First-principles data

BaLuAuTe3 in Cmcm, orthorhombic by DFT (PBEsol) -> volume of the unit cell 720.2 Å³, number of atoms in the cell 24, volume per atom 30.01 Å³
GaFe in Pm-3m by DFT (PBEsol) -> volume of the unit cell (2 atoms) 23.26 Å³, volume per atom 11.63 Å³
TiSnSSe3 in Pm, monoclinic by rev-vdW-DF2 -> volume of the unit cell (6 atoms) 141.1 Å³, volume per atom 23.51 Å³
Cd3Zn3S2Se4 in Pm, monoclinic by r2SCAN meta-GGA -> volume of the unit cell 294.5 Å³, number of atoms in the cell 12
ZrPtSi in Pnma, orthorhombic by r2SCAN meta-GGA -> volume of the unit cell 196.2 Å³, number of atoms in the cell 12
Zn(OH)2 in P212121 by r2SCAN meta-GGA -> volume of the unit cell 207.8 Å³, number of formula units Z 4
Mg3Cd3Pt4Au2 in I4/mmm, tetragonal by r2SCAN meta-GGA -> volume of the unit cell 406.0 Å³, number of formula units Z 2
Li2B2Se5 in C2/c, monoclinic by r2SCAN+rVV10 -> volume of the unit cell (Z = 4) 658.1 Å³